DFT results

Calculations on tetragonal thorium germanate (space group I4_1/amd, No. 141) with MACE-MPA-0 (machine-learned potential) yield a unit cell volume of 351.4 Å³ and a number of atoms in the cell of 24.